r²SCAN predicts that monoclinic GeO6Te2 (P21/c, no. 14) has an elastic constant C11 of 137 GPa, an elastic constant C12 of 23.4 GPa, an elastic constant C13 of 17.8 GPa, an elastic constant C22 of 43.6 GPa, an elastic constant C23 of 30.1 GPa and an elastic constant C33 of 52.5 GPa.
r2SCAN+rVV10 predicts that C12H20O4 (P21) has an elastic constant C44 of 6.4 GPa, an elastic constant C55 of 9.4 GPa, an elastic constant C66 of 8.9 GPa, an elastic constant C15 of 1.2 GPa, an elastic constant C25 of -2.9 GPa and an elastic constant C35 of 6.6 GPa.
r²SCAN gives hexagonal In3La3Pd2Pt (P-62m, no. 189) an elastic constant C11 of 111 GPa, an elastic constant C12 of 59.7 GPa, an elastic constant C13 of 79.5 GPa, an elastic constant C33 of 98.0 GPa and an elastic constant C44 of 36.5 GPa.
r²SCAN gives trigonal Ca10O26P6 (P-3, no. 147) an elastic constant C15 of -1.1 GPa.